Calculations on 1T-TaSe$_{2}$ (P$\bar{3}$m1, No. 164) (-2% [1$\bar{1}$00] uniaxial strain) with HSE06+D3(BJ) yield a density of electronic states g(E) within roughly 0.2 eV on either side of the Fermi level of 0.365 states/eV per atom, a Fermi-surface average of v$_{F}$ of 7.308 10⁵ m/s, an elastic strain energy of 4.295 meV atom⁻¹ and a uniaxial stress (tension positive) of -3.334 GPa.
With HSE06, we obtain for TaW$_{2}$CN$_{2}$ (Cm, No. 8) a density of electronic states g(E) within roughly 0.2 eV on either side of the Fermi level of 0.265 states/eV per atom.
Calculations on Ti2MnIn (P4/mmm) with MS-B86bl yield a density of electronic states g(E) within roughly 0.2 eV on either side of the Fermi level of 0.408 states/eV per atom and a Fermi-surface average of v$_{F}$ of 2.566 10⁵ m/s.
With AM05, we obtain for TiPtNi2 (Cmcm) a density of electronic states g(E) within roughly 0.2 eV on either side of the Fermi level of 0.297 states/eV per atom.